Simulation summary

At the r²SCAN+rVV10 level, Nb3Te4 [P63/m] shows a net magnetic moment of 0.00 μB per formula unit.

According to r²SCAN+rVV10, ZrGeTe3 [#12] has a net magnetic moment of 0.00 μB per formula unit.